Simulation summary

Crystal; Symmetry; System; measured; Theory; Remark; Result
monoclinic yttrium orthoaluminate (YAlO3); P2_1/m; -; -; DFT (PBEsol); -; me* 0.46 m_e
monoclinic K3Ce2PuSe6; C2/m; -; -; r2SCAN+rVV10; -; "Pu 5f orbital occupancy per atom 5.3; mean energy of the filled plutonium 5f states measured from the valence band edge -1.14 eV; Se 4p orbital occupancy per atom 4.8; mean energy of the filled selenium 4p states measured from the valence band edge -2.72 eV"
monoclinic Ca2Ir2In3Ga; Cm; -; -; r2SCAN meta-GGA; -; "shear modulus G 25.8 GPa; Young's modulus of elasticity 69.2 GPa; Poisson's ratio σ 0.34; ρ_calc 8.46 g/cm3; bulk modulus (K) 71.0 GPa; universal anisotropy index A^U 4.6"
MgAl2Te4; I-4; -; -; r2SCAN+rVV10; -; "frequency of the highest phonon mode 349 cm-1; frequency of the highest longitudinal optical (LO) mode at the Γ point 345 cm-1; average phonon frequency ⟨ω⟩ 169 cm-1; Debye characteristic temperature from the first moment of the phonon spectrum 325 K; largest phonon DOS gap 94 cm-1; zero-point vibrational energy 31.5 meV atom⁻¹"
hexagonal SRO (SrRuO3); P6_3mc; -; SrRuO3 (orthorhombic perovskite, Pnma): saturation moment per atom = 0.28 μB; r2SCAN meta-GGA; -; net magnetic moment μ 0.00 μB/atom
tetragonal TiCoSi; P4/nmm; at 10 gigapascals; -; BEEF-vdW; -; frequency of the lowest Γ-point optical mode (negative values denote imaginary frequencies) 172.8 cm-1
Mg2Ge; P31m; neutral H interstitial, 27-atom cell; -; SCAN; -; DOS within ~0.4 eV of EF 0.185 states/eV per atom
monoclinic CaLaPuN3; P2_1/m; -; -; r2SCAN meta-GGA; -; "zz component of the Ca electric-field-gradient tensor in its principal axis system -0.73 ×10²¹ V/m²; calcium electric field gradient (EFG) asymmetry parameter 0.11; Ca quadrupolar coupling magnitude 0.717 MHz; highest Ca NQR frequency 0.153 MHz; zz component of the La electric-field-gradient tensor in its principal axis system -7.98 ×10²¹ V/m²; lanthanum electric field gradient (EFG) asymmetry parameter 0.27"
rhombohedral Tl3CuF6; R-3m; -; -; r2SCAN meta-GGA; -; absolute local spin moment on Cu including SOC 1.10 μ_B
orthorhombic Cu2MgCl4; Aem2; -; -; DFT (PBEsol); -; me* 0.35 m_e
NaCl-type ytterbium phosphide; -; -; -; rev-vdW-DF2; -; formation enthalpy -1.26 eV per atom
orthorhombic La2YSbO7; Imma; -; -; r2SCAN meta-GGA; -; "root-mean-square displacement of antimony atoms along a at 298 K 0.055 Å; b-axis RMS displacement of Sb at 298 K 0.052 Å; square root of the c-axis mean-square displacement (MSD) of Sb at 298 K 0.054 Å; root-mean-square displacement of oxygen atoms along a at 298 K 0.090 Å; b-axis RMS displacement of O at 298 K 0.080 Å; square root of the c-axis mean-square displacement (MSD) of O at 298 K 0.083 Å"
monoclinic TaPt2S3Se3; Cm; -; -; r2SCAN+D3(BJ); -; formation enthalpy -0.62 eV per atom
PdPtSi2; P21/m; (11-1) surface; -; r2SCAN meta-GGA; -; specific surface energy 1.28 J/m^2
rhombohedral Sn3Te4; R-3m; -; -; HSE06 hybrid DFT; -; computed band gap 0.00 eV
L21 Ru2VSi; -; double counting: fixed, bands: pbesol, kelvin: 600; -; PBEsol+DMFT at 600 K with a fixed double counting, paramagnetic; -; "Eg (DMFT, paramagnetic) 0.0 eV; m*/m_DFT from DMFT 1.73; γ per formula unit (DMFT) 15.2 mJ/(mol K²); largest persistent on-site moment along one axis in the paramagnetic DMFT solution 0.74 μ_B; highest DMFT-calculated instantaneous local moment along the quantization axis 1.92 μ_B"
orthorhombic TaRh6Be5; Immm; -; -; r2SCAN meta-GGA; -; atomic volume 11.6 Å³/atom
tetragonal BaSr2Cu2; P4/mbm; -; -; r2SCAN meta-GGA; -; "width of the hyperbolic region 0.00 eV; ⟨ε2^inter⟩ (800–2500 nm) 31"
NdSmBr5; P21/m; -; -; r2SCAN+rVV10; 4f levels left out; computed band gap 0.58 eV
triclinic Te2Br2Cl2; P1; (011)-oriented surface; -; r2SCAN+rVV10; -; specific surface energy 0.16 J/m^2
orthorhombic Co5Si; Pmmn; -; -; r2SCAN meta-GGA; -; "d ln M/d ln V 0.48; bulk modulus (K) 190 GPa"
hexagonal MoNi2; P6/mmm; -; -; DFT-LDA; -; "DOS within ~0.2 eV of EF 0.847 states/eV per atom; average vF 4.107 10⁵ m/s"
HfFeCo; Imma; -; -; r2SCAN meta-GGA; -; "reflectivity (450 nm) 57 %; reflectivity (550 nm) 58 %; reflectivity (633 nm) 60 %; reflectivity (650 nm) 60 %"
Hf2Zn3In; Fmmm; -; -; r2SCAN meta-GGA; -; "wavelength of the dip in R(λ) 420 nm; reflectance at the dip minimum 41 %"